First-principles data

| Crystal | Symmetry | Method | Result |
|---|---|---|---|
| K2 O1 | No. 166 | HSE06 hybrid DFT | unit-cell volume (hexagonal axes, Z = 6) 473.0 Å³ |
| Ag1 Sn2 Te3 | No. 71 | r2SCAN meta-GGA | unit-cell volume 350.3 Å³; number of atoms in the cell 12 |
| As1 O1 S2 Sb1 | No. 129 | HSE06+D3(BJ) | unit-cell volume 178.3 Å³; number of formula units Z 2 |
| B2 YZn | Pm-3m | rSCAN | unit-cell volume (2 atoms) 45.24 Å³ |